{"formula": "PaSc3Li4S8", "sg": "R-3m", "xc": "r2SCAN", "energy above hull [meV/atom]": 37, "cohesive energy [eV/atom]": 4.94, "states at Fermi level [per eV per atom]": 0.39, "unenhanced Sommerfeld coefficient [mJ/(mol K²)]": 14.6, "density [g/cm³]": 3.61, "formation energy with spin-orbit coupling [eV/atom]": -1.919}
{"formula": "Ga3Ta4Ti2C3", "sg": "C2/c", "xc": "r2SCAN", "energy above hull [meV/atom]": 0.0, "cohesive energy [eV/atom]": 6.76, "states at Fermi level [per eV per atom]": 0.29, "unenhanced Sommerfeld coefficient [mJ/(mol K²)]": 8.2, "density [g/cm³]": 10.58, "formation energy with spin-orbit coupling [eV/atom]": -0.713}
{"formula": "Y4ZnInAl2", "sg": "R-3m", "xc": "r2SCAN", "energy above hull [meV/atom]": 39, "cohesive energy [eV/atom]": 3.91, "states at Fermi level [per eV per atom]": 0.40, "unenhanced Sommerfeld coefficient [mJ/(mol K²)]": 7.52, "density [g/cm³]": 5.09}
{"formula": "alpha-Al8Cr5", "expt.": "density 4.22 g/cm³ (γ, quenched from 1215 C, measured density)", "xc": "r2SCAN", "energy above hull [meV/atom]": 165, "cohesive energy [eV/atom]": 3.60, "states at Fermi level [per eV per atom]": 0.28, "unenhanced Sommerfeld coefficient [mJ/(mol K²)]": 8.7, "density [g/cm³]": 4.08}
{"formula": "Ni7V", "sg": "Fm-3m", "xc": "r2SCAN", "energy above hull [meV/atom]": 65, "cohesive energy [eV/atom]": 4.70, "states at Fermi level [per eV per atom]": 0.86, "unenhanced Sommerfeld coefficient [mJ/(mol K²)]": 16.16, "density [g/cm³]": 8.94}
{"formula": "In4SrBa", "sg": "P-6m2", "xc": "r2SCAN", "energy above hull [meV/atom]": 9, "cohesive energy [eV/atom]": 2.87, "states at Fermi level [per eV per atom]": 0.07, "unenhanced Sommerfeld coefficient [mJ/(mol K²)]": 0.96, "density [g/cm³]": 6.01}
{"formula": "IrSc3O", "sg": "Cmcm", "xc": "r2SCAN", "energy above hull [meV/atom]": 40, "cohesive energy [eV/atom]": 6.19, "states at Fermi level [per eV per atom]": 0.68, "unenhanced Sommerfeld coefficient [mJ/(mol K²)]": 8.00, "density [g/cm³]": 7.07, "formation energy with spin-orbit coupling [eV/atom]": -1.778}
{"formula": "AsSe", "sg": "P-3m1", "expt.": "AsSe (monoclinic, P21/c): density 4.811 g/cm³", "xc": "r²SCAN+rVV10", "energy above hull [meV/atom]": 35, "cohesive energy [eV/atom]": 2.96, "states at Fermi level [per eV per atom]": 0.011, "unenhanced Sommerfeld coefficient [mJ/(mol K²)]": 0.06, "density [g/cm³]": 5.55}